First-principles data

Sc2O2S [P63/mmc], interstitial S, in the growth that favours it most
functional: r2SCAN with HSE06 band edges
formation energy ΔEf with the Fermi level at the center of the bandgap: 4.25 eV

orthorhombic CaIn2S4 [Cccm, #66], Mg at the In position (Mg_In), defect formation energy minimized over growth conditions
functional: r2SCAN with HSE06 band edges
remark: further charges may be stable
formation energy ΔEf with the Fermi level at the center of the bandgap: 0.58 eV

2H-WS2 [P63/mmc], interstitial Li, in the growth that favours it most
functional: r2SCAN+rVV10 with HSE06 band edges
formation energy ΔEf with the Fermi level at the center of the bandgap: 0.70 eV

2H-CuScO2 [P63/mmc], Cu on Sc's site, in the growth that favours it most
functional: r2SCAN with HSE06 band edges
formation energy ΔEf with the Fermi level at the center of the bandgap: 0.05 eV

KH3Se2O8 [P21/c], Pr on K's site, in equilibrium with the phases into which the crystal would decompose
functional: r2SCAN with HSE06 band edges
remark: further charges may be stable
formation energy ΔEf with the Fermi level at the center of the bandgap: 2.27 eV

tetragonal AgGaMg2S4 [I-42m, #121], Ag vacancy (V_Ag), defect formation energy minimized over growth conditions
functional: r2SCAN with HSE06 band edges
remark: further charges may be stable
formation energy ΔEf with the Fermi level at the center of the bandgap: 0.37 eV

triclinic AgInS5Zn3 [P1, #1], Ag vacancy (V_Ag), 1a position (0, 0, 0), optimal growth conditions for forming this defect
functional: r2SCAN with HSE06 band edges
remark: further charges may be stable
formation energy ΔEf with the Fermi level at the center of the bandgap: 0.38 eV

hexagonal B6BrCs3H12Se4 [P63mc, #186], F at the Se position (F_Se), 6c site (0.23, 0.77, 0.6), in equilibrium with the host's decomposition products
functional: r2SCAN with HSE06 band edges
formation energy ΔEf with the Fermi level at the center of the bandgap: 2.16 eV

moganite (O2Si), B at the Si position (B_Si), Wyckoff position 8f (0.17, 0.25, 0.15), at the chemical potential limit most favorable to the defect
functional: r2SCAN with HSE06 band edges
remark: further charges may be stable
formation energy ΔEf with the Fermi level at the center of the bandgap: 0.71 eV

cubic ordered Mg0.25Hg0.75Se [P-43m, #215], Se-on-Hg antisite (Se_Hg), defect formation energy minimized over growth conditions
functional: r2SCAN+rVV10 with HSE06 band edges
formation energy ΔEf with the Fermi level at the center of the bandgap: 1.48 eV

orthorhombic MoO3 [Pna21, #33], interstitial Li atom (Li_i), defect formation energy minimized over growth conditions
functional: r2SCAN with HSE06 band edges
formation energy ΔEf with the Fermi level at the center of the bandgap: -0.52 eV

trigonal CsHoK2O8P2 [P-3m1, #164], O vacancy (V_O), Wyckoff position 2d (1/3, 2/3, 0.92), most favorable growth conditions for the defect
functional: r2SCAN with HSE06 band edges
remark: further charges may be stable
formation energy ΔEf with the Fermi level at the center of the bandgap: 0.65 eV

SrCaMgSbAs [Cmc21], O on Sb's site, in the growth that favours it most
functional: r2SCAN+rVV10 with HSE06 band edges
formation energy ΔEf with the Fermi level at the center of the bandgap: 2.81 eV

monoclinic ordered GeTe0.5Se0.5 [Pm, #6], Co at the Ge position (Co_Ge), Wyckoff position 1b at (0.46, 0.5, 0.47), most favourable chemical potential limit for the defect
functional: r2SCAN+rVV10 with HSE06 band edges
remark: further charges may be stable
formation energy ΔEf with the Fermi level at the center of the bandgap: 0.75 eV

BaSiO3 [R-3m], Ba vacancy, site 6c at 0 0 0.21, in the growth that favours it most
functional: r2SCAN with HSE06 band edges
formation energy ΔEf with the Fermi level at the center of the bandgap: 0.05 eV

MgGe2O5 [P-1], Mg on Ge's site, site 1b at 0 0 0.5, in the growth that favours it most
functional: r2SCAN with HSE06 band edges
formation energy ΔEf with the Fermi level at the center of the bandgap: 1.91 eV

tetragonal Li3NaO4Si [I41/a, #88], Mg at the Li position (Mg_Li), Wyckoff position 16f (0.03, 0.09, 0.56), at the chemical potential limit most favorable to the defect
functional: r2SCAN with HSE06 band edges
remark: further charges may be stable
formation energy ΔEf with the Fermi level at the center of the bandgap: -0.50 eV

InAlSb2 [I-42d], Sb on Al's site, in the growth that favours it most
functional: r2SCAN+rVV10 with HSE06 band edges
formation energy ΔEf with the Fermi level at the center of the bandgap: 1.47 eV

triclinic O14Pb5Ti5 [P1, #1], F at the O position (F_O), 1a position (0.42, 0.78, 0.89), optimal growth conditions for forming this defect
functional: r2SCAN with HSE06 band edges
remark: further charges may be stable
formation energy ΔEf with the Fermi level at the center of the bandgap: 1.05 eV

monoclinic Ca3Ga2P4 [C2/c, #15], Ca vacancy (V_Ca), Wyckoff position 8f (0.12, 0.37, 0.98), at the chemical potential limit most favorable to the defect
functional: r2SCAN with HSE06 band edges
formation energy ΔEf with the Fermi level at the center of the bandgap: 0.87 eV

trigonal Cu2GaInO4 [P-3m1, #164], Ga vacancy (V_Ga), defect formation energy minimized over growth conditions
functional: r2SCAN with HSE06 band edges
formation energy ΔEf with the Fermi level at the center of the bandgap: 3.90 eV

tetragonal LuO4Ta [I41/a, #88], N at the O position (N_O), defect formation energy minimized over growth conditions
functional: r2SCAN with HSE06 band edges
remark: further charges may be stable
formation energy ΔEf with the Fermi level at the center of the bandgap: 1.28 eV

Ag2SnTe2Se [Cmc21], interstitial H, in the growth that favours it most
functional: r2SCAN+rVV10 with HSE06 band edges
remark: further charges may be stable
formation energy ΔEf with the Fermi level at the center of the bandgap: 1.32 eV

tetragonal Ga2MgO4 [P4122, #91], N at the O position (N_O), defect on 8d at 0.26, 0.49, 0.99, under the growth conditions where it forms most easily
functional: r2SCAN with HSE06 band edges
formation energy ΔEf with the Fermi level at the center of the bandgap: 2.54 eV